We ran rVV10 on InGa2Te2Se (space group Cm) (+1.5% biaxial strain in the (001) plane) and found that its E_strain is 2.473 meV per atom and its mean in-plane normal stress in the tension-positive convention is 0.803 GPa.

When Ba2YPd3Sb4 (space group P-4m2) is calculated with r2SCAN+rVV10, the 450 nm reflectance is 41 %, the 550 nm reflectance is 35 %, the 633 nm reflectance is 35 % and the 650 nm reflectance is 35 %.

We ran r2SCAN meta-GGA on Nb2Co2AlSb (space group I-42d) and found that its NLO coefficient d_powder is 109 pm/V, its largest nonlinear optical coefficient d with fundamental and second harmonic polarised in the same direction is 148 pm/V and its Miller's ratio is 0.011 pm/V.

We ran HSE06+D3 on a 2D sheet of Zr3S2Se3Te (space group Cm) (2 layers) and found that its cleavage energy is 0.24 J/m^2.

When CsBeAs (space group C2/m) is calculated with r2SCAN+rVV10, the principal EFG component V_zz at the Cs site is 6.46 ×10²¹ V/m², the quadrupole asymmetry parameter for cesium is 0.04, the unsigned quadrupole coupling constant (QCC) of Cs is 0.536 MHz, the highest ν_NQR(Cs) is 0.115 MHz, the principal EFG component V_zz at the Be site is 0.84 ×10²¹ V/m² and the quadrupole asymmetry parameter for beryllium is 0.20.

We ran r2SCAN meta-GGA on YMg3Ni2 (space group C2/m) and found that its Y 4d PDOS per atom integrated over occupied states is 2.5, its barycentre of the filled part of the Y 4d band referenced to the Fermi energy is -1.91 eV, its Ni 3d PDOS per atom integrated over occupied states is 9.0 and its barycentre of the filled part of the Ni 3d band referenced to the Fermi energy is -1.86 eV.

When KNpSnBr6 (space group P-31c) is calculated with r2SCAN+U, the principal EFG component V_zz at the Br site is -11.5 ×10²¹ V/m², the quadrupole asymmetry parameter for bromine is 0.71, the unsigned quadrupole coupling constant (QCC) of Br is 85.5 MHz and the highest ν_NQR(Br) is 46.2 MHz.

When Sc2MgPd (space group P4/mmm) is calculated with r2SCAN meta-GGA, the L* is 76, the redness (a*) is 2, the CIE b* is 9 and the C*_ab is 9.